PBE run on MnNbP (#62) finished: cell volume V = 157.7 Å³, number of atoms in the cell = 12
r2SCAN run on ZrTi2Nb2N5 (R3m) finished: cell volume V (hexagonal axes, 30 atoms) = 315.5 Å³, volume per atom = 10.52 Å³
r²SCAN+rVV10 run on Ag2SbTeSe2 (Cmc21) finished: cell volume V (24 atoms) = 714.2 Å³
optB88-vdW run on wurtzite CdS (P63mc) finished: cell volume V (4 atoms) = 103.6 Å³, volume per atom = 25.91 Å³
HSE06 run on PdMoV (#129) finished: cell volume V (6 atoms) = 86.74 Å³, volume per atom = 14.46 Å³
r²SCAN+rVV10 run on AlGa4In3Se12S8 (#1) finished: cell volume V = 698.0 Å³, number of formula units Z = 1
r2SCAN run on Zr2VMn3 (R-3m) finished: cell volume V (hexagonal axes, Z = 3) = 300.1 Å³, volume per atom = 16.67 Å³
HSE06 run on BiOF (Cccm) finished: cell volume V (Z = 8) = 873.4 Å³
r²SCAN+rVV10 run on In4Se3S (#160) finished: cell volume V (hexagonal axes) = 1376 Å³, number of formula units Z = 6
r2SCAN run on PtMnTi (#129) finished: cell volume V (12 atoms) = 183.7 Å³, volume per atom = 15.31 Å³
r²SCAN+rVV10 run on Bi3SbS6 (#8) finished: cell volume V = 530.4 Å³, number of atoms in the cell = 20
r²SCAN+rVV10 run on C12H13N3O4S (P-1) finished: cell volume V (Z = 2) = 625.0 Å³, volume per atom = 9.470 Å³
r2SCAN run on HfSe (#187) finished: cell volume V = 38.67 Å³, number of formula units Z = 1
PBEsol run on MgBa5Te5S (#8) finished: cell volume V (Z = 2) = 909.0 Å³, volume per atom = 37.87 Å³
PBEsol run on Ge2STe (I-42d) finished: cell volume V (16 atoms) = 380.8 Å³, volume per atom = 23.80 Å³
revPBE run on VFe2Al (Fm-3m) finished: cell volume V = 190.0 Å³, number of atoms in the cell = 16
r2SCAN run on SnSi3O8 (#71) finished: cell volume V = 212.5 Å³, number of formula units Z = 2
PET-MAD-S 1.6+D3(BJ) (machine-learned potential) run on ordered Cd0.5Hg0.5S (#115) finished: cell volume V (4 atoms) = 101.5 Å³, volume per atom = 25.37 Å³
HSE06 run on C15 YFe2 (Fd-3m) finished: cell volume V (Z = 8) = 430.1 Å³
MS-PBEl run on In7Au4Sb (#215) finished: cell volume V (12 atoms) = 286.5 Å³
vdW-DF3-opt2 run on HgRb2F5 (#123) finished: cell volume V (Z = 1) = 165.1 Å³
GAM run on SnCa2S4 (#55) finished: cell volume V = 330.6 Å³, number of atoms in the cell = 14
SevenNet-0 (machine-learned potential) run on AlFeLa2O6 (#225) finished: cell volume V (40 atoms) = 467.4 Å³
PBEsol run on AlGa2ScN4 (#65) finished: cell volume V (16 atoms) = 153.6 Å³
PBEsol run on Ga2In4P3As3 (#8) finished: cell volume V (Z = 2) = 596.0 Å³
PET-OMat-S (machine-learned potential) run on CdNi6Ta (#123) finished: cell volume V = 100.7 Å³, number of formula units Z = 1
rVV10 run on SnZrHfS6 (#146) finished: cell volume V (hexagonal axes, 27 atoms) = 631.2 Å³
r²SCAN+U+rVV10 run on Bi2CuCoO6 (P-1) finished: cell volume V = 512.8 Å³, number of formula units Z = 4
PBEsol run on Sn5SSe2Te2 (#160) finished: cell volume V (hexagonal axes) = 825.7 Å³, number of formula units Z = 3
HSE06 run on PtPdTeSe (#94) finished: cell volume V = 1064 Å³, number of atoms in the cell = 48, volume per atom = 22.17 Å³
PET-MAD-S 1.6 (machine-learned potential) run on Cs5H3F2 (#12) finished: cell volume V (Z = 2) = 594.6 Å³
r²SCAN+rVV10 run on KBaPS4 (Pnma) finished: cell volume V = 765.8 Å³, number of formula units Z = 4